Computed values

crystal & space group & case & method & remark & result \\
\hline
FeAsO4 & P-1 & (001) surface & r2SCAN+U+rVV10 & - & γ$_{surf}$ 0.50 J m-2 \\
Ca5Pt3 & P63/mcm & - & r²SCAN & - & imaginary part of the interband dielectric function at 3 eV 6.2; imaginary part of the interband dielectric function at 5 eV 5.9 \\
Ga$_2$Mn$_2$YC & P4/mmm, no. 123 & - & r²SCAN & - & 4p orbital population per Ga atom (occupied states) 2.4; Ga 4p-band center vs. E$_F$ (occupied states) -3.04 eV; 2p orbital population per C atom (occupied states) 3.4; C 2p-band center vs. E$_F$ (occupied states) -3.98 eV \\
Ba$_{10}$Ni$_5$O$_{17}$ & Immm & - & r²SCAN & - & formation energy -2.22 eV per atom \\
Ca$_4$As$_2$S & I$\bar{4}$2d & - & r²SCAN & signs depend on the cell's orientation & Pockels coefficient r$_{63}$ -1.19 pm/V; Pockels coefficient r$_{41}$ -1.19 pm/V \\
Zr$_6$NiGa$_2$ & P$\bar{6}$2m & - & r²SCAN & - & partial DOS of Zr 4d states at E$_F$ per eV and Zr atom 1.20; partial DOS of Ni 3d states at E$_F$ per eV and Ni atom 0.37; partial DOS of Ga 4s states at E$_F$ per eV and Ga atom 0.022; partial DOS of Ga 4p states at E$_F$ per eV and Ga atom 0.34 \\
La2YHfAs4 & P2/m & - & r2SCAN+rVV10 & - & unscreened free-carrier plasma energy ħω_p 3.66 eV; minimum Drude plasma frequency over polarization directions 3.59 eV; lowest plasmon energy 0.96 eV; transparency bandwidth above the plasmon resonance 0.15 eV; fraction of incident sunlight absorbed by an opaque specimen 62 %; fraction of daylight transmitted by a 10-nm-thick film 37 % \\
Pd5B & Cm & - & r²SCAN & - & mean interband ε″ (800–2500 nm) 50 \\
BaMn(AsO$_4$)$_2$ & C2/m & - & HSE06 & - & calculated electronic band gap 3.57 eV \\
MgAl2S4 & Pnma & interstitial Al, in the growth that favours it most & r2SCAN with HSE06 band edges & further charges may be stable & ΔE$_f$(q = +3) with the Fermi energy at the VBM -4.13 eV; ΔE$_f$(q = +2) with the Fermi energy at the VBM -1.76 eV; ΔE$_f$(q = +1) with the Fermi energy at the VBM 0.48 eV \\
glassy Ge$_{0.21}$Sb$_{0.29}$S$_{0.5}$ & - & - & r2SCAN+rVV10 & a learned potential made the glass; this method failed its lab check; its conductivities tend to be low & Allen–Feldman thermal conductivity κ$_{AF}$ at 300 K 0.170 W m⁻¹ K⁻¹; thermal diffusivity D at T = 300 K 0.120 mm²/s \\
B$_3$AlN$_2$As$_2$ & Cm & - & PBEsol & - & min. optical phonon freq. at Γ (imag. as negative) -257.7 cm⁻¹ \\